DFT results

1. CsRbAgSb [Ama2, #40]: DFT (r2SCAN) min. optical phonon freq. at Γ (imag. as negative) 33.08 cm⁻¹, mean electronic dielectric constant ε∞ 6.062, directionally averaged long-wavelength refractive index 2.462